Simulation summary

| crystal | symmetry | functional | excess of the least direct gap over the band gap by DD-r2SCANH [eV] |
|---|---|---|---|
| α-aluminum(III) oxide | R-3c, #167 | DD-r2SCANH | 0.00 |
| Li4Ca3Si2N6 | C2/m | DD-r2SCANH | 0.23 |
| MoO<sub>6</sub>Sr<sub>2</sub>Zn | P2<sub>1</sub>/c, #14 | DD-r2SCANH with spin-orbit coupling | 0.19 |
| As<sub>2</sub>Ge<sub>3</sub>P | C2/m, #12 | DD-r2SCANH with spin-orbit coupling | 0.03 |